{"compound": "Rb3NpO4(OH)2·3H2O", "space_group": "C2/c, monoclinic", "method": "r²SCAN", "optical permittivity ε_opt": 2.62, "vibrational part of the static dielectric constant": 4.68, "refractive index n": 1.62, "linear birefringence": 0.084, "normal-incidence reflectance below the band gap": 0.056, "electronic contribution to the polarizability [Å³ per formula unit]": 22.0}
{"compound": "rhombohedral sodium niobate", "space_group": "R3c, rhombohedral", "method": "r²SCAN", "optical permittivity ε_opt": 4.77, "lowest Γ-point optical vibrational wavenumber [cm-1]": 100, "frequency of the highest optical mode at the Γ point (LO–TO splitting included) [cm-1]": 916, "mean infrared-active phonon frequency [cm-1]": 154}